Simulation summary

At the r2SCAN level, ZrScMgN3 [Cmcm] shows a magnetic moment of 0.00 μB per formula unit.
At the r²SCAN+rVV10 level, Mo2N3 [P-6m2] shows a magnetic moment of 0.00 μB per formula unit.
At the LDA level, Fe5Si [P4/mmm] shows a magnetic moment of 11.37 μB per formula unit.
According to optB86b-vdW+SOC, manganese ditelluride [P63mc] (remark: another spin order may be lower) has a magnetic moment of 3.07 μB per formula unit.
According to r²SCAN+U, iron oxyfluoride [P31m] has a magnetic moment of 1.67 μB per formula unit.
At the vdW-DF3-opt2 level, monoclinic zirconium dioxide shows a magnetic moment of 0.00 μB per formula unit.
At the r2SCAN level, Th2Co11Ni6 [R-3m] shows a magnetic moment of 20.21 μB per formula unit.
At the PBE+U level, V3NiCu2O8 [C2/m] (remark: another spin order may be lower) shows a magnetic moment of 0.99 μB per formula unit.
According to r2SCAN, TiZrCs4As4 [I222] has a magnetic moment of 0.00 μB per formula unit.
According to r2SCAN, D0a Ni3Mo has a magnetic moment of 0.00 μB per formula unit.
At the r²SCAN+U level, NbAl2MnLi3O7 [Pca21] shows a magnetic moment of 0.00 μB per formula unit.
According to r²SCAN+rVV10, Bi3Po2Te2 [R-3m] has a magnetic moment of 0.00 μB per formula unit.
According to r2SCAN, Ni6CuO8 [Fm-3m] (remark: the magnetic order is undecided) has a magnetic moment of 1.00 μB per formula unit.
According to LDA, MnGa2GeTe5 [P3m1] (remark: another spin order may be lower) has a magnetic moment of 3.44 μB per formula unit.
According to r²SCAN+U, CoNiCa2Si4O12 [C2] has a magnetic moment of 0.00 μB per formula unit.
According to r2SCAN, GaIrMg [Pnma] has a magnetic moment of 0.00 μB per formula unit.